First-principles data

| crystal | space group | case | theory | result |
|---|---|---|---|---|
| calcium nickel iridium phosphide (Ca2Ni3IrP4) | P-4m2 | - | r²SCAN | energy above hull 73 meV/atom; cohesive energy 4.76 eV/atom; states at Fermi level 0.40 per eV per atom; unenhanced Sommerfeld coefficient 9.5 mJ/(mol K²); density 6.47 g/cm³; formation energy with spin-orbit coupling -0.877 eV/atom |
| hafnium rhodium arsenide (HfRhAs) | - | film with its surfaces parallel to the (10-10) planes, ~11 Å thick, indexed on the ordered crystal's axes, outermost Hf replaced by Zr | PBEsol+DMFT | electronic heat capacity coefficient γ 3.987 mJ/(mol K²) |
| Ca3Mg2FeC6O18 | P-1 | - | r2SCAN+U | isochoric heat capacity (50 K) 63 J/(mol K); isochoric heat capacity (100 K) 204 J/(mol K); isochoric heat capacity (200 K) 372 J/(mol K); isochoric heat capacity (298 K) 465 J/(mol K); isochoric heat capacity (600 K) 618 J/(mol K); isochoric heat capacity (1000 K) 690 J/(mol K) |
| WFe2Ni | P4/mmm | - | PBEsol+DMFT | electronic heat capacity coefficient γ 15.980 mJ/(mol K²) |
| zirconium nickel germanide (ZrNiGe) | Pnma | - | r²SCAN | energy above hull 33 meV/atom; cohesive energy 5.56 eV/atom; states at Fermi level 0.17 per eV per atom; unenhanced Sommerfeld coefficient 1.23 mJ/(mol K²); density 7.93 g/cm³ |
| intermetallic Sr8RhAu2In | P2/m | - | r²SCAN | energy above hull 84 meV/atom; cohesive energy 2.81 eV/atom; states at Fermi level 0.68 per eV per atom; unenhanced Sommerfeld coefficient 19.2 mJ/(mol K²); density 4.29 g/cm³; formation energy with spin-orbit coupling -0.387 eV/atom |
| KCoPO4·H2O | Pc | - | r2SCAN+U | isochoric heat capacity (50 K) 29 J/(mol K); isochoric heat capacity (100 K) 74 J/(mol K); isochoric heat capacity (200 K) 127 J/(mol K); isochoric heat capacity (298 K) 157 J/(mol K); isochoric heat capacity (600 K) 202 J/(mol K); isochoric heat capacity (1000 K) 222 J/(mol K) |
| intermetallic Ca2Pd2Al | C2/c | - | r²SCAN | energy above hull 0.0 meV/atom; cohesive energy 3.98 eV/atom; states at Fermi level 0.29 per eV per atom; unenhanced Sommerfeld coefficient 3.40 mJ/(mol K²); density 4.91 g/cm³ |